{"compound": "LiV₃O₄", "space_group": "C2/m", "method": "r²SCAN+U", "magnetic moment [μB/formula unit]": 0.00}
{"compound": "Ca2Fe9O13", "space_group": "C2/m", "method": "r²SCAN+U", "magnetic moment per formula unit [μB]": 0.00}
{"compound": "CsTh₂As₃", "space_group": "P3̄m1", "method": "rev-vdW-DF2", "net magnetic moment [μB/formula unit]": 0.00}
{"compound": "KFeHf₂F₁₁", "space_group": "Cm", "method": "r²SCAN", "remark": "another spin order may be lower", "magnetic moment per formula unit [μB]": 4.00}